Computed values

sodium thallium rhodium oxide (Na4TlRh3O8) (space group R-3m) / r²SCAN / energy above hull (E_hull): 25 meV atom⁻¹ / cohesive energy: 4.13 eV atom⁻¹ / density ρ: 6.66 g/cm3 / ΔHf (incl. SOC): -1.288 eV atom⁻¹
LaZnSbO (space group P4/nmm) / HSE06 with spin–orbit coupling / intrinsic Seebeck coefficient at 300 K with DOS scattering: -389 uV/K / intrinsic Seebeck coefficient at 600 K with DOS scattering: -268 uV/K / intrinsic Seebeck coefficient at 900 K with DOS scattering: -223 uV/K
SrPt(PO4)2 (space group C2/c) / r2SCAN shifted to the HSE06 gap / direct optical absorption onset E_onset at 1 μm⁻¹: 3.92 eV / calculated blueshift of the absorption onset from the bandgap: 0.47 eV / direct optical absorption onset E_onset at 10 μm⁻¹: 4.89 eV / direct-transition absorption coefficient α(589 nm): 0.00 per μm / ideal solar cell efficiency for a 0.5 μm thick absorber with direct absorption only: 0.1 %
intermetallic Nb2PtAu (space group Cmmm) / r²SCAN / ΔEf: -0.41 eV atom⁻¹
La2Rh4SnP3 (space group P-4m2) / r²SCAN / interband part of Im ε(ω) at a photon energy of 0.5 eV: 38 / interband part of Im ε(ω) at a photon energy of 0.75 eV: 29 / interband part of Im ε(ω) at a photon energy of 1 eV: 29 / interband part of Im ε(ω) at a photon energy of 1.25 eV: 29 / interband part of Im ε(ω) at a photon energy of 1.5 eV: 18 / interband part of Im ε(ω) at a photon energy of 2 eV: 16
Al2SiTe (space group I-42d), electron transport / HSE06 with spin–orbit coupling / thermopower at 600 K for a doping level of 1e+18 cm⁻³: -579 uV/K / thermopower at 600 K for a doping level of 1e+19 cm⁻³: -382 uV/K / thermopower at 600 K for a doping level of 1e+20 cm⁻³: -195 uV/K / thermopower at 600 K for a doping level of 1e+21 cm⁻³: -66 uV/K
potassium tantalum vanadium nitride (K2TaVN4) (space group Pbca) / HSE06 / calculated E_gap: 2.22 eV
interface between crystalline Ti3ZrN4 and HfO2 / r²SCAN (remark: a learned potential made the glass; this method failed its lab check) / EWF: 3.629 eV